Simulation summary

AlB₄N₅ in I4̄
functional: DFT-r2SCAN
conventional cell volume (20 atoms): 134.0 Å³

YTa7O19 in P-6c2
functional: PET-OMAD-S+D3(BJ) (machine-learned potential)
conventional cell volume (Z = 2): 652.2 Å³

TiF₂ in Fm3̄m
functional: DFT-PBEsol
conventional cell volume (Z = 4): 132.3 Å³
volume per atom: 11.03 Å³

Sr₃As₂O₈ in R3̄m
functional: r2SCAN+D3(BJ)-ATM
conventional cell volume (hexagonal axes, Z = 3): 537.5 Å³

TiFe₂ in Fd3̄m
functional: DFT-PBEsol
conventional cell volume: 291.8 Å³
number of formula units Z: 8

Sc4N3 in R-3m
functional: DFT-r2SCAN
conventional cell volume (hexagonal axes): 280.6 Å³
number of formula units Z: 3

Sr₂YMn₂GaO₇ in Ima2
functional: r2SCAN+U
conventional cell volume (Z = 4): 729.6 Å³

Cu2AuGe in Pmma
functional: DFT-r2SCAN
conventional cell volume (Z = 20): 1269 Å³

Ba₂HfTaO₆ in P4/mmm
functional: MS-PBEl
conventional cell volume: 142.5 Å³
number of atoms in the cell: 10
volume per atom: 14.25 Å³

ZnCdSb₄ in Pc
functional: DFT-HSE06
conventional cell volume: 404.1 Å³
number of formula units Z: 2

Tl₂CdHfSe₄ in I4̄2m
functional: r2SCAN+rVV10
conventional cell volume (16 atoms): 444.6 Å³

Pt₄CuAl in C2/m
functional: DFT-r2SCAN
conventional cell volume: 1035 Å³
number of atoms in the cell: 72

Ca₂AlSi in Amm2
functional: SCAN
conventional cell volume: 206.5 Å³
number of atoms in the cell: 8
volume per atom: 25.81 Å³

BaGa₅ in P6/mmm
functional: DFT-PBEsol
conventional cell volume: 131.7 Å³
number of atoms in the cell: 6

CsAgAt2 in Cmcm
functional: r2SCAN+rVV10
conventional cell volume: 683.8 Å³
number of formula units Z: 4

In5Ga3Sb8 in R3m
functional: DFT-HSE06
conventional cell volume (hexagonal axes): 1572 Å³
number of formula units Z: 3

Li₂ZnSn in F4̄3m
functional: r2SCAN+rVV10
conventional cell volume: 266.6 Å³
number of formula units Z: 4

Sc3Ir2Si3 in Cmcm
functional: DFT-r2SCAN
conventional cell volume (32 atoms): 534.1 Å³

tetragonal BaTiO3 in P4mm
functional: WC
conventional cell volume: 63.64 Å³
number of formula units Z: 1

Nb₂Rh₆B in R3̄m
functional: DFT-r2SCAN
conventional cell volume (hexagonal axes, Z = 6): 746.8 Å³

Cu₂IrCl₆ in R3̄
functional: optB86b-vdW
conventional cell volume (hexagonal axes): 562.4 Å³
number of atoms in the cell: 27

LuIn3 in Pm-3m
functional: DFT-PBEsol
conventional cell volume: 91.78 Å³
number of atoms in the cell: 4
volume per atom: 22.94 Å³

M-YTaO4 in C2/c
functional: DFT-r2SCAN
conventional cell volume: 294.3 Å³
number of formula units Z: 4

Ti₂VO₄ in Fdd2
functional: HSEsol
conventional cell volume: 567.8 Å³
number of formula units Z: 8